First-principles data

r2SCAN+D3(BJ) predicts that orthorhombic ZrTaNbMoS8 (Pmm2) has a volume of the conventional unit cell of 238.5 Å³ and a number of formula units Z of 1.
r2SCAN+SOC gives tetragonal HfTi2Au (P4/mmm) a volume of the conventional unit cell of 72.78 Å³, a number of atoms in the cell of 4 and a volume per atom of 18.20 Å³.
DFT (r2SCAN) gives MgRh2Zn3Si2 (P3m1) a volume of the conventional unit cell of 119.0 Å³ and a number of formula units Z of 1.
DFT (r2SCAN) predicts that KPt2S3 (R-3m) has a volume of the conventional unit cell (hexagonal axes) of 835.2 Å³, a number of atoms in the cell of 36 and a volume per atom of 23.20 Å³.
DFT (PBEsol) gives tetragonal ZrInAl (I4_1/amd) a volume of the conventional unit cell of 467.5 Å³ and a number of atoms in the cell of 24.
DFT (r2SCAN) predicts that Mo4CrFe3Si4 (Pm) has a volume of the conventional unit cell (Z = 1) of 157.4 Å³.
DFT (PBEsol) predicts that orthorhombic Y2Sb (Pnma) has a volume of the conventional unit cell of 329.4 Å³ and a number of atoms in the cell of 12.
DFT (r2SCAN) gives cubic PtAg (Fd-3m) a volume of the conventional unit cell of 511.6 Å³ and a number of formula units Z of 16.